Simulation summary

- Y$_4$HfRh$_5$ in P4/mmm, uniaxial strain ∥ [001]: +1.5%: HLE17 density of states within about 0.2 eV of the Fermi level 0.506 states/eV per atom
- CdZn2O3 in Cmc21: r2SCAN lattice constant a 3.326 Å, lattice constant b 17.75 Å, lattice constant c 5.339 Å, density 6.137 g/cm³, mean distance to the nearest neighbour 1.998 Å
- (010)-oriented Fe$_3$Si$_4$ surface in C2/m, 9.0 Å thin film: PBEsol (remark: doubtful: the cells may be in different spin or electronic states, so their differences needn't come from the stated change) density of states within about 0.2 eV of the Fermi level 0.829 states/eV per atom, spin polarisation near the Fermi level -16.98 %
- InSnO$_3$ in P-31m: full matrix elements in PBEsol, on HSE06's bands electron mobility from full matrix elements 210 cm²/(V s)
- Li(O2)4 in R-3m: r2SCAN+rVV10 colour CIELAB (L*) 33, colour CIELAB (a*) -3, colour CIELAB (b*) -17, colour CIELAB (C*) 17
- Sc$_5$Sb$_4$S in I4/mmm: r2SCAN shear modulus 44.1 GPa, Young's modulus 110 GPa, Poisson ratio 0.25, density 5.15 g/cm³, hydrostatic bulk modulus 73.2 GPa, universal anisotropy index 0.82
- La3ScS6 in P3m1: r2SCAN electron effective mass 1.87 m_e
- AgCuCdSiTe$_4$ in I-4, phosphorus on the silicon site ($\mathrm{P_{Si}}$): HSE06 transition level above valence band (+1/0) 0.63 eV, transition level below conduction band (+1/0) 0.53 eV, transition level above valence band (0/-1) 1.01 eV, transition level below conduction band (0/-1) 0.15 eV
- Ti3Co3GeSi2 in P-6, +1.5% uniaxial strain along [0001]: SevenNet-0 (machine-learned potential) volume 13.3 Å³/atom
- PtGeSeS$_2$ in C2/m: HSE06 + spin-orbit coupling undoped conductivity over relaxation time (900 K) 9.2e-05 ×10¹⁸ per Ω m s
- NbO(PO$_4$) in Pna2$_1$: r2SCAN vibrational free energy (50 K) 88 meV/atom, vibrational free energy (100 K) 87 meV/atom, vibrational free energy (200 K) 79 meV/atom, vibrational free energy (298 K) 65 meV/atom, vibrational free energy (600 K) -11 meV/atom, vibrational free energy (1000 K) -164 meV/atom
- Sr3Al2P4 in C2/c: r2SCAN (remark: without LO-TO splitting) highest zone-center phonon 410 cm-1